DFT results

glassy La20Al20O60 (at.%), O interstitial (O_i), site-averaged by HSE06 hybrid DFT (remark: this method missed its lab check; a learned potential made the glass) → unrelaxed charge transition level from E_VBM, +1 → 0 in the +1 geometry 2.90 eV, vertical transition level (+1 → 0), depth below the conduction band minimum 2.36 eV, unrelaxed charge transition level from E_VBM, -1 → -2 in the -1 geometry 3.71 eV, vertical transition level (-1 → -2), depth below the conduction band minimum 1.56 eV, unrelaxed charge transition level from E_VBM, -2 → -1 in the -2 geometry 0.06 eV, vertical transition level (-2 → -1), depth below the conduction band minimum 5.18 eV
glassy Al28.57Mg14.29O57.14 (at.%), Cu interstitial defect (Cu_i), site-averaged by HSE06 hybrid DFT (remark: this method missed its lab check; a learned potential made the glass) → unrelaxed charge transition level from E_VBM, 0 → +1 in the 0 geometry 2.64 eV, vertical transition level (0 → +1), depth below the conduction band minimum 2.54 eV, unrelaxed charge transition level from E_VBM, -1 → 0 in the -1 geometry 2.51 eV, vertical transition level (-1 → 0), depth below the conduction band minimum 2.66 eV
glassy Al25Hf12.5O62.5 (at.%), Cr substitutional on Al (CrAl), site-averaged by HSE06 hybrid DFT (remark: this method missed its lab check; a learned potential made the glass; often inside a band) → unrelaxed charge transition level from E_VBM, +1 → +2 in the +1 geometry -0.37 eV, vertical transition level (+1 → +2), depth below the conduction band minimum 6.11 eV, unrelaxed charge transition level from E_VBM, 0 → -1 in the 0 geometry 5.62 eV, vertical transition level (0 → -1), depth below the conduction band minimum 0.11 eV
glassy Zr33.33O66.67 (at.%), Gd substitutional on Zr (GdZr), site-averaged by HSE06 hybrid DFT (remark: this method missed its lab check; a learned potential made the glass; only 2 of 6 sites gave a value) → unrelaxed charge transition level from E_VBM, -1 → 0 in the -1 geometry 0.05 eV, vertical transition level (-1 → 0), depth below the conduction band minimum 5.27 eV
glassy Sc40O60 (at.%), H substitutional on O (HO), site-averaged by HSE06 hybrid DFT (remark: this method missed its lab check; a learned potential made the glass; only 2 of 6 sites gave a value) → unrelaxed charge transition level from E_VBM, 0 → -1 in the 0 geometry 5.59 eV, vertical transition level (0 → -1), depth below the conduction band minimum 0.00 eV